Formula	Symmetry	Functional	Result
hexagonal MgB2	-	DFT (PBE)	volume of the conventional unit cell 28.82 Å³; number of atoms in the cell 3
CaLaAgGe	F-43m, #216	DFT (r2SCAN)	volume of the conventional unit cell (Z = 4) 410.9 Å³; volume per atom 25.68 Å³